DFT results

## ScHf3Ni12 (P4/mmm)
r2SCAN results
product of resistivity and electron mean free path along the least favourable axis: 38.3 ×10⁻¹⁶ Ω m²

## Y4Co2In5 (P2/m)
r2SCAN results
product of resistivity and electron mean free path along the least favourable axis: 34.5 ×10⁻¹⁶ Ω m²
transport spin polarisation: 24 %

## iron monoaluminide (FeAl) (R-3m)
r2SCAN results
product of resistivity and electron mean free path along the least favourable axis: 24.6 ×10⁻¹⁶ Ω m²
transport spin polarisation: 79 %

## Y6GeAs2Se3 (C2/m)
r2SCAN results
product of resistivity and electron mean free path along the least favourable axis: 25.3 ×10⁻¹⁶ Ω m²

## MnCuGaAl (Pmmm)
r2SCAN results
product of resistivity and electron mean free path along the least favourable axis: 11.7 ×10⁻¹⁶ Ω m²
transport spin polarisation: 43 %

## ZrFeAs2 (P4/nmm)
r2SCAN results
product of resistivity and electron mean free path along the least favourable axis: 107 ×10⁻¹⁶ Ω m²

## Y4Ta2Ga3C3 (C2/c)
r2SCAN results
product of resistivity and electron mean free path along the least favourable axis: 88.1 ×10⁻¹⁶ Ω m²

## In3Te (I4/mmm)
r2SCAN+rVV10 results
product of resistivity and electron mean free path along the least favourable axis: 33.8 ×10⁻¹⁶ Ω m²

## Ca2RhIr4B4 (Fmmm)
r2SCAN results
product of resistivity and electron mean free path along the least favourable axis: 23.0 ×10⁻¹⁶ Ω m²

## Ti3VC2As2 (P3m1)
r2SCAN results
product of resistivity and electron mean free path along the least favourable axis: 17.3 ×10⁻¹⁶ Ω m²

## Sc4OsGa3 (P4/mmm)
r2SCAN results
product of resistivity and electron mean free path along the least favourable axis: 29.1 ×10⁻¹⁶ Ω m²

## La2PSe (R-3m)
r2SCAN+rVV10 results
product of resistivity and electron mean free path along the least favourable axis: 22.3 ×10⁻¹⁶ Ω m²

## Sc6C2NS2 (C2/m)
r2SCAN results
product of resistivity and electron mean free path along the least favourable axis: 37.1 ×10⁻¹⁶ Ω m²

## TbMnSi (Pnma)
r2SCAN results
product of resistivity and electron mean free path along the least favourable axis: 41.6 ×10⁻¹⁶ Ω m²

## Mn3RhTe8 (R-3m)
r2SCAN+rVV10 results
product of resistivity and electron mean free path along the least favourable axis: 42.4 ×10⁻¹⁶ Ω m²
transport spin polarisation: 44 %

## V4AuGeN2 (P-6m2)
r2SCAN results
product of resistivity and electron mean free path along the least favourable axis: 34.5 ×10⁻¹⁶ Ω m²
transport spin polarisation: 42 %

## Ca3Pt7B2 (R-3m)
r2SCAN results
product of resistivity and electron mean free path along the least favourable axis: 40.1 ×10⁻¹⁶ Ω m²

## Sr2Pd4In3Sb (P-4m2)
r2SCAN results
product of resistivity and electron mean free path along the least favourable axis: 49.1 ×10⁻¹⁶ Ω m²

## LaMn2C3 (Cmcm)
r2SCAN results
product of resistivity and electron mean free path along the least favourable axis: 162 ×10⁻¹⁶ Ω m²

## PdAg12Au3 (P4/mmm)
r2SCAN results
product of resistivity and electron mean free path along the least favourable axis: 12.4 ×10⁻¹⁶ Ω m²

## Mn2PtAu4 (C2/m)
r2SCAN results
product of resistivity and electron mean free path along the least favourable axis: 13.7 ×10⁻¹⁶ Ω m²
transport spin polarisation: 51 %

## Ag2Zn8Al3 (P2/m)
r2SCAN results
product of resistivity and electron mean free path along the least favourable axis: 19.6 ×10⁻¹⁶ Ω m²

## Ca2YRhO6 (P21/c)
r2SCAN results
product of resistivity and electron mean free path along the least favourable axis: 51.3 ×10⁻¹⁶ Ω m²
transport spin polarisation: -100 %

## EuCu2Ga3 (P6/mmm)
r2SCAN results
product of resistivity and electron mean free path along the least favourable axis: 16.9 ×10⁻¹⁶ Ω m²

## RhZnAl2 (I-4m2)
r2SCAN results
product of resistivity and electron mean free path along the least favourable axis: 16.9 ×10⁻¹⁶ Ω m²

## SrPd4B (Pnma)
r2SCAN results
product of resistivity and electron mean free path along the least favourable axis: 41.7 ×10⁻¹⁶ Ω m²

## Y2Pd4InSn3 (P-4m2)
r2SCAN results
product of resistivity and electron mean free path along the least favourable axis: 16.4 ×10⁻¹⁶ Ω m²

## Zr2V3Ni (R-3m)
r2SCAN results
product of resistivity and electron mean free path along the least favourable axis: 20.5 ×10⁻¹⁶ Ω m²

## CrFeRh4Ga2 (P4/mmm)
r2SCAN results
product of resistivity and electron mean free path along the least favourable axis: 52.9 ×10⁻¹⁶ Ω m²
transport spin polarisation: 86 %

## Ba4MgIn2 (R-3m)
r2SCAN results
product of resistivity and electron mean free path along the least favourable axis: 42.5 ×10⁻¹⁶ Ω m²

## HfZnGa (C2/m)
r2SCAN results
product of resistivity and electron mean free path along the least favourable axis: 30.6 ×10⁻¹⁶ Ω m²

## MgTaN2 (P4/mmm)
r2SCAN results
product of resistivity and electron mean free path along the least favourable axis: 11.6 ×10⁻¹⁶ Ω m²